First-principles data

r²SCAN+rVV10 run on K8BaSe6 (I-42m) finished: width of hyperbolic range = 1.59 eV, mean interband ε2 from 800 to 2500 nm = 0.19
r2SCAN meta-GGA run on Sc3CuSi2 (Pnma) finished: width of hyperbolic range = 0.00 eV, mean interband ε2 from 800 to 2500 nm = 29
r2SCAN meta-GGA run on Mg8IrAu2 intermetallic (No. 12) finished: width of hyperbolic range = 0.00 eV, mean interband ε2 from 800 to 2500 nm = 41
r2SCAN meta-GGA run on Ti8C3ON4 (No. 166) finished: width of hyperbolic range = 0.00 eV, mean interband ε2 from 800 to 2500 nm = 28
r2SCAN meta-GGA run on Rh5Al intermetallic (No. 65) finished: width of hyperbolic range = 0.00 eV, mean interband ε2 from 800 to 2500 nm = 87
r2SCAN meta-GGA run on lanthanum nickel silicide La5Ni2Si (No. 140) finished: width of hyperbolic range = 0.00 eV, mean interband ε2 from 800 to 2500 nm = 50
r2SCAN meta-GGA run on HfV5Mo6 (Immm) finished: width of hyperbolic range = 0.00 eV, mean interband ε2 from 800 to 2500 nm = 40
r2SCAN meta-GGA run on Mg2Ag2Al intermetallic (No. 71) finished: width of hyperbolic range = 0.00 eV, mean interband ε2 from 800 to 2500 nm = 34
r2SCAN meta-GGA run on gold arsenide AuAs3 (No. 25) finished: width of hyperbolic range = 0.00 eV, mean interband ε2 from 800 to 2500 nm = 52
r2SCAN meta-GGA run on BaSrCa2Ni intermetallic (No. 123) finished: width of hyperbolic range = 0.00 eV, mean interband ε2 from 800 to 2500 nm = 23
r2SCAN meta-GGA run on vanadium hydride VH2 (No. 139) finished: width of hyperbolic range = 0.00 eV, mean interband ε2 from 800 to 2500 nm = 5.4
r2SCAN meta-GGA run on rhodium platinum antimonide RhPt14Sb (No. 65) finished: width of hyperbolic range = 0.00 eV, mean interband ε2 from 800 to 2500 nm = 55
r2SCAN meta-GGA run on Cu5Au2Zn4 (C2/m) finished: width of hyperbolic range = 0.00 eV, mean interband ε2 from 800 to 2500 nm = 33
r2SCAN meta-GGA run on Sc2NbZn6 intermetallic (No. 191) finished: width of hyperbolic range = 0.00 eV, mean interband ε2 from 800 to 2500 nm = 33
r2SCAN meta-GGA run on strontium copper gallium germanide Sr2Cu3Ga4Ge (No. 115) finished: width of hyperbolic range = 0.00 eV, mean interband ε2 from 800 to 2500 nm = 41
r²SCAN+rVV10 run on mercury tantalum fluoride Hg2TaF6 (No. 65) finished: width of hyperbolic range = 2.93 eV, mean interband ε2 from 800 to 2500 nm = 0.00